Computed values

At the r2SCAN level, Ga$_{5}$Ni$_{2}$Y (Immm, orthorhombic) shows a unit cell volume (Z = 2) of 255.4 Å³.
At the HSE06 level, WPtCu (P-6m2) shows a unit cell volume of 42.14 Å³, a number of atoms in the cell of 3 and a volume per atom of 14.05 Å³.
According to HISS, C$_{4}$TaTi$_{3}$ (Cmmm, orthorhombic) has a unit cell volume of 162.4 Å³ and a number of atoms in the cell of 16.
According to rev-vdW-DF2, RbLiSe (P4/nmm) has a unit cell volume of 157.3 Å³, a number of atoms in the cell of 6 and a volume per atom of 26.22 Å³.